Hf8C5 in R-3m was studied in DFT (r2SCAN), where its DOS within ~0.4 eV of EF equals 0.378 states/eV per atom.
Na2CO3 in C2/c was studied in DFT (r2SCAN), where its E_form equals -1.88 eV/atom. Experiment gives Na2CO3 (C2/m) a formation enthalpy of -1131 kJ/mol (298 K).
AlRbAs2 in P4_2/mnm was studied in r2SCAN+rVV10, where its average volume per atom equals 27.6 A^3/atom.
Within DFT-PBEsol, MoSiC2 in P63mc (remark: without LO-TO splitting) is found to have a highest phonon wavenumber at q = 0 (without LO–TO splitting) of 777 cm^-1.
ZnKH3 in R3m was studied in PBEsol, on the structure from r2SCAN, where its clamped-ion dielectric permittivity within GGA-PBEsol equals 3.45.
InNaSe2 in I-42d was studied in DFT (r2SCAN), where its E_form equals -1.00 eV/atom.
Lu2NaHF6 in I-4 was studied in hybrid DFT (HSE06), where its E_form equals -3.42 eV/atom.
CuLi2Sb in P6_3/mmc was studied in r2SCAN+rVV10, where its calculated electronic band gap equals 0.00 eV.
Within r2SCAN+rVV10, BeSbF5 in P21/c is found to have an average volume per atom of 13.8 A^3/atom.
Within r2SCAN+rVV10, monoclinic NaSbS2 in C2/c is found to have a me* of 0.38 m_e.
Sr2Cu3O2(BO3)2 in C2/m was studied in DFT-PBE, where its theoretical density equals 3.97 g cm⁻³, its energy relative to the most stable decomposition products equals 87 meV per atom, its cohesive energy of the solid equals 5.25 eV/atom and its electronic density of states at the Fermi level N(EF) equals 0.26 per eV per atom.
Within hybrid DFT (HSE06), CrNa2O4 in Fd-3m is found to have a calculated electronic band gap of 4.17 eV.
YB6 in Pm-3m was studied in r2SCAN+rVV10, where its calculated electronic band gap equals 0.00 eV.
MgCu3S8 in P2_1 was studied in DFT (r2SCAN), where its theoretical density equals 3.84 g cm⁻³, its energy relative to the most stable decomposition products equals 45 meV per atom, its cohesive energy of the solid equals 3.47 eV/atom and its electronic density of states at the Fermi level N(EF) equals 0.41 per eV per atom.
AlMgSi in P4/nmm (keeping the NaAlSi lattice) was studied in DFT-PBEsol, where its DOS within ~0.2 eV of EF equals 0.413 states/eV per atom, its directionally averaged bare plasma frequency equals 6.512 eV, its ħω_p,ab equals 7.001 eV, its ρ0λ averaged over transport directions equals 11.20 10⁻¹⁶ Ω m², its basal-plane ρλ equals 9.899 10⁻¹⁶ Ω m² and its bulk resistivity × MFP, c direction equals 15.19 10⁻¹⁶ Ω m².
Within DFT (r2SCAN), ZnNiLu2 in Fm-3m is found to have a mean absorption cross section per unit volume of a small sphere in water at wavelengths from 700 to 1350 nm of 8.5 μm² per μm³ and a mean absorption cross section per unit volume of a small sphere in water at wavelengths from 400 to 700 nm of 21.2 μm² per μm³.
CaBa2Cl6 in P-62m was studied in DFT (r2SCAN), where its theoretical density equals 3.64 g cm⁻³, its energy relative to the most stable decomposition products equals 29 meV per atom and its cohesive energy of the solid equals 4.40 eV/atom.
Within hybrid DFT (HSE06), BiTaO4 in I41/amd is found to have a calculated electronic band gap of 3.99 eV. Experiment gives BiTaO4 (phase not stated) a band gap of 2.7 eV.
Within DFT (r2SCAN), Fe2CsAs2 in I4/mmm is found to have a calculated Eg^dir of 0.45 eV.
Hg2Li2Te3 in Imm2 (temperature: 300, carriers: electrons, doping: 19) was studied in DFT (r2SCAN), where its second-best-axis μn at 300 K computed with AMSET equals 268 cm² V⁻¹ s⁻¹, its Fröhlich scattering fraction for electrons in the impurity-free crystal at 300 K equals 99 %, its AMSET-calculated mobility at 300 K for an electron concentration of 10¹⁹ cm⁻³ equals 465 cm² V⁻¹ s⁻¹, its σ (AMSET, ne = 10¹⁹ cm⁻³, T = 300 K) equals 744 S/cm, its peak dimensionless figure of merit for electron carriers at 300 K with an assumed phonon thermal conductivity κph equals 0.13 and its electron deformation potential equals 2.9 eV.
Within DFT (r2SCAN), Co4As3P9 in R3 is found to have an E_form of -0.43 eV/atom.
HgTlF3 in Pnma was studied in hybrid DFT (HSE06), where its calculated Eg^dir equals 3.90 eV.
Within B3LYP, cubic BiLi3 is found to have a calculated electronic band gap of 1.41 eV. In the lab, BiLi3 (Fm-3m) shows a band gap of 0.7 eV (thermal gap).
NbC in P-6m2 was studied in PET-OMAD-S (machine-learned potential), where its isotropic shear modulus μ (Hill approximation) equals 111.7 GPa, its isotropic Young's modulus in the Voigt–Reuss–Hill (VRH) scheme equals 293.3 GPa, its C11 equals 427.1 GPa, its C12 equals 149.2 GPa, its C13 equals 156.0 GPa and its C33 equals 602.9 GPa. As measured, NbC (B1, Fm-3m) has a shear modulus of 188 GPa (300 K). As measured, NbC (Fm-3m) has a Young's modulus of 580 GPa.